DFT results

At the r2SCAN+rVV10 level, BiPtS3 in P-1, triclinic shows a volume of 24 Å³ per atom. According to DFT-r2SCAN, the (10-12) surface of KScMo2O8 in P-3m1 (ending in half a plane of O over half a plane of O and MoO2) has a calculated gap at face of 3.71 eV.